## DyPd2Ge2 (I4/mmm, tetragonal)
r2SCAN meta-GGA results
energy below which phonons contribute half of the electrical resistivity at 77 K: 9.0 meV

## HfCo4Rh (F-43m)
r2SCAN meta-GGA results
N_5d(E_F) of Hf in states/(eV·Hf atom): 0.66
N_3d(E_F) of Co in states/(eV·Co atom): 0.71
N_4d(E_F) of Rh in states/(eV·Rh atom): 0.38

## Bi4MgO9 (P2/c)
r2SCAN meta-GGA results
rms displacement of O along the a axis at 298 K: 0.112 Å
root-mean-square displacement of oxygen atoms along b at 298 K: 0.092 Å
rms displacement of O along c at 298 K: 0.103 Å

## Li2BaTe2 (P-3m1), (01-11) surface
r2SCAN meta-GGA results
surface ionization potential: 4.67 eV

## KNbO3 (Pm), Rh substituting for Nb, 1 in 6
HSE06 hybrid DFT results
computed occupied-unoccupied gap: 1.572 eV
cell spin magnetic moment: 2 μB
maximum site-projected spin moment: 1.020 μB

## TaWSe4 (Pmma, orthorhombic), neutral W-site vacancy, 24 atoms per supercell
r2SCAN+rVV10 results
average nearest-neighbor outward relaxation at the defect site: 0.063 Å
largest displacement of a host atom: 0.166 Å

## PrCu4Al8 (I4/mmm, tetragonal)
r2SCAN meta-GGA results
ħω_p,a: 4.4 eV
ħω_p,c: 4.7 eV

## Fe3Co2Si2 (P-4m2, tetragonal)
r2SCAN meta-GGA results
modulus of rigidity (G): 102 GPa
elastic modulus: 264 GPa

## YAu2ZnGa (I-4m2, tetragonal)
r2SCAN meta-GGA results
V/N: 19.5 Å³/atom

## ordered CoGa0.5Al0.5 (Fm-3m, cubic)
DFT (PBEsol) results
bulk modulus B_0: 199 GPa

## SrGaWO5 (C2/c, monoclinic)
r2SCAN+U results
energy offset ΔE to the next same-spin valence band: 0.00 eV

## Nb6VCu (I4/mmm)
r2SCAN meta-GGA results
worst-axis ρ_0λ: 24.7 ×10⁻¹⁶ Ω m²